DFT results

triclinic C6H28N6S6Pb2 [P-1] was studied in MACE-MPA-0 (machine-learned potential), where its unit cell volume equals 1182 Å³ and its number of atoms in the cell equals 96. tetragonal CdNiSb3 [I4mm] was studied in rVV10, where its unit cell volume equals 255.6 Å³ and its number of formula units Z equals 2. Sr4BaS5 [I4/m] was studied in HSE06, where its volume of the conventional unit cell equals 572.8 Å³ and its number of atoms in the cell equals 20. Within PBEsol, NiPd3 [Pm-3m] is found to have a volume of the conventional unit cell (4 atoms) of 54.54 Å³ and a volume per atom of 13.64 Å³. Within PET-MAD-S 1.6 (machine-learned potential), C40 TiSi2 [P6_222] is found to have a unit cell volume (Z = 3) of 124.7 Å³. cubic CuNi [Pm-3m] was studied in WC, where its unit-cell volume (2 atoms) equals 21.78 Å³. Within PBEsol, monoclinic Ga2MgLi [P2/m] is found to have a unit cell volume of 201.6 Å³ and a number of formula units Z of 3. Within SevenNet-0 (machine-learned potential), hexagonal AlCu11 [P-62m] is found to have a unit cell volume (12 atoms) of 144.2 Å³. Within SevenNet-l3i5 (machine-learned potential), cubic NbN [Fm-3m] is found to have a volume of the unit cell of 88.29 Å³ and a number of atoms in the cell of 8. Within PBEsol, orthorhombic SbTe2I [Pmma] is found to have a unit cell volume (8 atoms) of 279.0 Å³. Within r2SCAN, MnNi4Ga3 [R-3m] is found to have a conventional cell volume (hexagonal axes) of 287.5 Å³ and a number of atoms in the cell of 24. tetragonal CdMgLi2As2 [P-4m2] was studied in r2SCAN, where its conventional cell volume equals 120.2 Å³ and its number of atoms in the cell equals 6. Within r2SCANh, monoclinic BaSb2O4 [C2] is found to have a unit cell volume (Z = 2) of 284.8 Å³. tetragonal Ni4PtCo2Fe [P-4m2] was studied in MACE-MPA-0 (machine-learned potential), where its cell volume V (Z = 1) equals 93.92 Å³ and its volume per atom equals 11.74 Å³. tetragonal NbZrBa2O6 [P4/mmm] was studied in SevenNet-0 (machine-learned potential), where its unit cell volume (Z = 1) equals 148.7 Å³. rhombohedral Pb5Se4Te [R3m] was studied in PET-MAD-S 1.6 (machine-learned potential), where its cell volume (hexagonal axes) equals 1211 Å³ and its number of formula units Z equals 3. Ag2HgSiSe2S2 [C2] was studied in r2SCANh, where its volume of the unit cell (16 atoms) equals 384.5 Å³. Within r2SCAN, orthorhombic PbAuCa [Pmmn] is found to have a cell volume V (24 atoms) of 608.6 Å³. Within r2SCAN+rVV10, tetragonal Be6AsP3 [P4_2/nmc] is found to have a unit-cell volume of 541.2 Å³ and a number of formula units Z of 4. chalcopyrite GaAgS2 was studied in BLYP, where its unit-cell volume (Z = 4) equals 377.4 Å³. monoclinic ZnMnPI [Cm] was studied in PET-OMat-S (machine-learned potential) (remark: doubtful), where its volume of the conventional unit cell equals 216.2 Å³ and its number of formula units Z equals 2. Within r2SCAN, monoclinic AgBaTe2 [C2/c] is found to have a unit cell volume (32 atoms) of 1035 Å³ and a volume per atom of 32.34 Å³. Within r2SCAN+rVV10, trigonal K3HBr2 [P-3m1] is found to have a unit-cell volume of 185.9 Å³, a number of atoms in the cell of 6 and a volume per atom of 30.98 Å³. Within HSE06, tetragonal SnRhTa4 [I422] is found to have a unit cell volume of 217.3 Å³ and a number of atoms in the cell of 12. Within r2SCAN, AgF2 [Pna21] is found to have a unit cell volume (Z = 4) of 169.4 Å³. Pa2ZnC2 [I4/mmm] was studied in r2SCAN, where its cell volume equals 162.2 Å³ and its number of formula units Z equals 2. dimorphite (As4S3) was studied in HSE06+D3, where its unit cell volume equals 805.8 Å³ and its number of atoms in the cell equals 28. monoclinic TaGa11La6O28 [C2] was studied in r2SCAN, where its cell volume V (92 atoms) equals 1208 Å³. Within GAM, orthorhombic InAl [Amm2] is found to have a volume of the conventional unit cell of 82.00 Å³, a number of formula units Z of 2 and a volume per atom of 20.50 Å³. monoclinic Ti3SiS8 [C2/m] was studied in SevenNet-0 (machine-learned potential), where its cell volume equals 453.4 Å³ and its number of formula units Z equals 2. Within rigid-ion Morse (force field), Zr6TiGeO16 [C2] is found to have a unit cell volume of 546.1 Å³ and a number of atoms in the cell of 48. orthorhombic Co2PdPt [Pmmm] was studied in EAM (force field), where its volume of the unit cell equals 51.87 Å³, its number of atoms in the cell equals 4 and its volume per atom equals 12.97 Å³.